DFT results

When K6FeSi8 in P-1 is calculated with DFT-HSE06, the theoretical bandgap energy is 1.2 eV.
When intermetallic LaMgNi$_2$Ga$_2$ in P$\bar{3}$m1 (at 9 GPa) is calculated with HSEsol, the theoretical bandgap energy is 0.0 eV.
We ran DFT-HSE06 on C5A3 (Ca$_5$Al$_6$O$_{14}$) and found that its theoretical bandgap energy is 6.0 eV.
We ran DFT-HSE06 on SnSbTe3 in P21/m and found that its theoretical bandgap energy is 0.0 eV.
We ran DFT-HSE06 on C12H18S6 in R-3 and found that its theoretical bandgap energy is 4.5 eV.
When In3GaAl2P6 in C222 is calculated with GW (G₀W₀@HSE06), the theoretical bandgap energy is 2.2 eV.
We ran evGW0@r²SCAN on NaNCO in Cmcm (on the lattice of AgNCO) and found that its theoretical bandgap energy is 8.8 eV.
We ran r²SCANh on Sr$_2$ScO$_3$Cl in P4/nmm (uniaxially strained by -3% along [110]) and found that its theoretical bandgap energy is 5.3 eV.
When the radium barium oxide Ra$_2$BaO$_3$ in P$\bar{3}$m1 is calculated with DFT-r2SCAN, the theoretical bandgap energy is 2.3 eV.
We ran DFT-r2SCAN on Pb$_4$SSe$_2$Te in R3m (R3m ordering, 10% unlike pairs) and found that its theoretical bandgap energy is 0.6 eV.
We ran DFT-HSE06 on the lutetium uranium oxide Lu$_2$UO$_6$ in P2/c and found that its theoretical bandgap energy is 2.9 eV.
When V4Fe3Co3Al2 in I4/mmm is calculated with DFT (LDA), the theoretical bandgap energy is 0.0 eV.